{"compound": "Hf4PdCu", "space_group": "P4/mmm", "method": "HSE06", "unit cell volume (6 atoms) [Å³]": 115.4, "volume per atom [Å³]": 19.24}
{"compound": "PdO2", "space_group": "P63mc", "method": "r²SCAN+rVV10", "unit cell volume [Å³]": 67.44, "number of atoms in the cell": 6}
{"compound": "ZrTiV10", "space_group": "C2/m", "method": "r²SCAN+SOC", "unit cell volume [Å³]": 344.4, "number of formula units Z": 2}
{"compound": "cubic In3AlN4", "space_group": "#221", "method": "PBEsol", "unit cell volume [Å³]": 93.12, "number of formula units Z": 1}